First-principles data

[r²SCAN] melt-quenched amorphous In0.51Zn0.4Zr0.09O1.34 (remark: a learned potential made the glass): static dielectric constant = 16.4
[r²SCAN] EuClF [P4/nmm], T = 600 K: lattice thermal conductivity within one 100 nm grain (a) = 1.5 W/(m K), lattice thermal conductivity within one 100 nm grain (b) = 1.5 W/(m K), lattice thermal conductivity within one 100 nm grain (c) = 0.83 W/(m K)
[r²SCAN+U] Co2SiO4 [Pnma], at 300 K: frequency below which heat is carried (50%) = 73 cm-1, frequency below which heat is carried (90%) = 179 cm-1
[r²SCAN] BaHfS3 [Pnma]: volume = 24.6 Å³ per atom
[r²SCAN+rVV10 with HSE06 band edges] Fm-3m PrH2(110) on Fd-3m La2Zr2O7(110) (remark: this method failed a lab check: a barrier's change between two metals on one substrate; 4f levels left out): electron barrier = 1.21 eV, hole barrier = 4.34 eV
[r²SCAN shifted to the HSE06 gap] La2CuAlS5 [Cmc21]: refractive index at 589 nm (along a) = 2.95, refractive index at 589 nm (along b) = 2.92, refractive index at 589 nm (along c) = 2.90
[r²SCAN] Ti2WZn [P4/mmm]: wavelength (dip in reflectance) = 690 nm, reflectance (dip in reflectance) = 55 %
[r²SCAN+U] Ni2TeO6 [P42/mnm]: states at Fermi level with spin-orbit coupling = 0.17 per eV per atom
[r²SCAN] CaAuAs [P31m], neutral Ca vacancy (V_Ca), supercell size: 27 atoms, reference: pure elements: formation energy = 3.59 eV
[r²SCAN] ZrPd2Zn3 [P4mm]: interband ε2 (3 eV) = 9.1, interband ε2 (5 eV) = 6.9
[r²SCAN+rVV10] CaSnS2F [P4/nmm]: highest phonon frequency = 415 cm-1, mean phonon frequency = 201 cm-1, Debye temperature of the mean phonon frequency = 386 K, widest phonon gap = 0 cm-1, zero point energy = 37.5 meV/atom, isochoric specific heat at 298 K = 0.471 J/(g K)
[r²SCAN with the gap of HSE06, with independent particles] NaLa2BiSeS [P-3m1]: film's extinction coefficient k at 248 nm = 1.50, film's refractive index n at 248 nm = 2.45